Simulation summary

Formula & Space group & Method & Volume of the unit cell [Å³] & Number of atoms in the cell \\
\hline
ZrTiTa$_{2}$Si$_{2}$ & P4mm & r2SCAN meta-GGA & 104.2 & 6 \\